Calculated properties

AuGeAs in C2, monoclinic | r²SCAN | isochoric heat capacity C$_V$ at T = 50 K 24.3 J/(mol K) | isochoric heat capacity C$_V$ at T = 100 K 48.0 J/(mol K) | isochoric heat capacity C$_V$ at T = 200 K 65.7 J/(mol K) | isochoric heat capacity C$_V$ at T = 298 K 70.5 J/(mol K) | isochoric heat capacity C$_V$ at T = 600 K 73.8 J/(mol K) | isochoric heat capacity C$_V$ at T = 1000 K 74.4 J/(mol K)
AgZnPO$_4$ in P2$_1$/c, monoclinic | r²SCAN | isochoric heat capacity C$_V$ at T = 50 K 37.1 J/(mol K) | isochoric heat capacity C$_V$ at T = 100 K 66.5 J/(mol K) | isochoric heat capacity C$_V$ at T = 200 K 102.2 J/(mol K) | isochoric heat capacity C$_V$ at T = 298 K 123.9 J/(mol K) | isochoric heat capacity C$_V$ at T = 600 K 154.7 J/(mol K) | isochoric heat capacity C$_V$ at T = 1000 K 166.6 J/(mol K)
AuInSe$_2$ in I-42m, tetragonal | r²SCAN+rVV10 | isochoric heat capacity C$_V$ at T = 50 K 46.8 J/(mol K) | isochoric heat capacity C$_V$ at T = 100 K 74.4 J/(mol K) | isochoric heat capacity C$_V$ at T = 200 K 91.6 J/(mol K) | isochoric heat capacity C$_V$ at T = 298 K 96.0 J/(mol K) | isochoric heat capacity C$_V$ at T = 600 K 98.8 J/(mol K) | isochoric heat capacity C$_V$ at T = 1000 K 99.6 J/(mol K)
double perovskite Ca2CoReO6 | r²SCAN+U | isochoric heat capacity C$_V$ at T = 50 K 27 J/(mol K) | isochoric heat capacity C$_V$ at T = 100 K 83 J/(mol K) | isochoric heat capacity C$_V$ at T = 200 K 160 J/(mol K) | isochoric heat capacity C$_V$ at T = 298 K 198 J/(mol K) | isochoric heat capacity C$_V$ at T = 600 K 234 J/(mol K) | isochoric heat capacity C$_V$ at T = 1000 K 244 J/(mol K)
CdZnTe$_2$ in I-42d, tetragonal | r²SCAN+rVV10 | isochoric heat capacity C$_V$ at T = 50 K 47.2 J/(mol K) | isochoric heat capacity C$_V$ at T = 100 K 78.0 J/(mol K) | isochoric heat capacity C$_V$ at T = 200 K 93.2 J/(mol K) | isochoric heat capacity C$_V$ at T = 298 K 96.8 J/(mol K) | isochoric heat capacity C$_V$ at T = 600 K 99.2 J/(mol K) | isochoric heat capacity C$_V$ at T = 1000 K 99.6 J/(mol K)
Na$_5$TlF$_8$ in I-4, tetragonal | r²SCAN | isochoric heat capacity C$_V$ at T = 50 K 64 J/(mol K) | isochoric heat capacity C$_V$ at T = 100 K 169 J/(mol K) | isochoric heat capacity C$_V$ at T = 200 K 279 J/(mol K) | isochoric heat capacity C$_V$ at T = 298 K 314 J/(mol K) | isochoric heat capacity C$_V$ at T = 600 K 340 J/(mol K) | isochoric heat capacity C$_V$ at T = 1000 K 346 J/(mol K)
LiSr2ReO6 in I4/m | r²SCAN | isochoric heat capacity C$_V$ at T = 50 K 44 J/(mol K) | isochoric heat capacity C$_V$ at T = 100 K 96 J/(mol K) | isochoric heat capacity C$_V$ at T = 200 K 161 J/(mol K) | isochoric heat capacity C$_V$ at T = 298 K 196 J/(mol K) | isochoric heat capacity C$_V$ at T = 600 K 232 J/(mol K) | isochoric heat capacity C$_V$ at T = 1000 K 243 J/(mol K)
Lu$_2$Hf$_2$O$_7$ in C2/m, monoclinic | r²SCAN | isochoric heat capacity C$_V$ at T = 50 K 50 J/(mol K) | isochoric heat capacity C$_V$ at T = 100 K 108 J/(mol K) | isochoric heat capacity C$_V$ at T = 200 K 179 J/(mol K) | isochoric heat capacity C$_V$ at T = 298 K 216 J/(mol K) | isochoric heat capacity C$_V$ at T = 600 K 255 J/(mol K) | isochoric heat capacity C$_V$ at T = 1000 K 267 J/(mol K)
Ni$_2$ZrSb in P6$_3$/mmc, hexagonal | r²SCAN | isochoric heat capacity C$_V$ at T = 50 K 28.8 J/(mol K) | isochoric heat capacity C$_V$ at T = 100 K 66.4 J/(mol K) | isochoric heat capacity C$_V$ at T = 200 K 89.2 J/(mol K) | isochoric heat capacity C$_V$ at T = 298 K 94.8 J/(mol K) | isochoric heat capacity C$_V$ at T = 600 K 98.4 J/(mol K) | isochoric heat capacity C$_V$ at T = 1000 K 99.2 J/(mol K)
Cu$_2$MnSiS$_4$ in I-42m, tetragonal | r²SCAN | isochoric heat capacity C$_V$ at T = 50 K 47.2 J/(mol K) | isochoric heat capacity C$_V$ at T = 100 K 97.6 J/(mol K) | isochoric heat capacity C$_V$ at T = 200 K 153.6 J/(mol K) | isochoric heat capacity C$_V$ at T = 298 K 175.2 J/(mol K) | isochoric heat capacity C$_V$ at T = 600 K 192.8 J/(mol K) | isochoric heat capacity C$_V$ at T = 1000 K 196.8 J/(mol K)
1T-HfTe2 in P-3m1 | r²SCAN+rVV10 | isochoric heat capacity C$_V$ at T = 50 K 38.1 J/(mol K) | isochoric heat capacity C$_V$ at T = 100 K 61.2 J/(mol K) | isochoric heat capacity C$_V$ at T = 200 K 71.1 J/(mol K) | isochoric heat capacity C$_V$ at T = 298 K 73.2 J/(mol K) | isochoric heat capacity C$_V$ at T = 600 K 74.4 J/(mol K) | isochoric heat capacity C$_V$ at T = 1000 K 74.7 J/(mol K)
NiPtF$_6$ in P-31c, trigonal | r²SCAN+U | isochoric heat capacity C$_V$ at T = 50 K 27.2 J/(mol K) | isochoric heat capacity C$_V$ at T = 100 K 72.8 J/(mol K) | isochoric heat capacity C$_V$ at T = 200 K 132.0 J/(mol K) | isochoric heat capacity C$_V$ at T = 298 K 160.8 J/(mol K) | isochoric heat capacity C$_V$ at T = 600 K 188.0 J/(mol K) | isochoric heat capacity C$_V$ at T = 1000 K 195.2 J/(mol K)